Within r²SCAN+rVV10, Im-3m Ta(111) on Pmmn RuB2(100) is found to have a work of separation of 4.73 J/m², a shortest distance across of 2.24 Å and a contact potential of -1.21 eV.
Mo5Ge3(100) [I4/mcm] on a distrontium silicide (100) [Pnma] substrate was studied in r²SCAN+rVV10 (remark: this method failed a lab check: work of separation), where its work of separation equals 1.94 J/m².